We ran r2SCAN on NbMo<sub>2</sub>Ge<sub>6</sub> in C222, no. 21 and found that its plasma frequency is 2.52 eV, its rms Fermi velocity is 3.06 ×10⁵ m/s, its resistivity times mean free path is 26.2 ×10⁻¹⁶ Ω m², its lowest plasma frequency is 2.40 eV, its highest plasma frequency is 2.62 eV and its resistivity times mean free path along best axis is 25.6 ×10⁻¹⁶ Ω m².